DFT results

r²SCAN0 run on HgCl2 in Pnma finished: cell volume V (12 atoms) = 339.8 Å³